DFT results

Q: What does r²SCAN give for PdRh3Sn4 in Pm, monoclinic?
A: The mean Bader basin volume (Rh) is 19.2 Å³, the mean Bader basin volume (Pd) is 19.2 Å³ and the mean Bader basin volume (Sn) is 18.5 Å³.

Q: What does r²SCAN give for AlCu3 in P6_3/mmc, hexagonal?
A: The mean Bader basin volume (Cu) is 13.7 Å³ and the mean Bader basin volume (Al) is 7.2 Å³.

Task: estimate the r²SCAN result for EuLiO9P3 in P-1, triclinic.
Answer: mean Bader basin volume (Li) 3.4 Å³, mean Bader basin volume (Eu) 18.0 Å³, mean Bader basin volume (P) 2.9 Å³ and mean Bader basin volume (O) 16.1 Å³

Q: What does r²SCAN give for GaRhZn2 in P6_3/mmc, hexagonal?
A: The mean Bader basin volume (Rh) is 18.8 Å³, the mean Bader basin volume (Zn) is 13.6 Å³ and the mean Bader basin volume (Ga) is 14.4 Å³.